crystal	symmetry	method	conventional cell volume [Å³]	number of formula units Z
trigonal Mg₆SSe₃Te₂	P3m1	GGA-PBEsol	332.7	1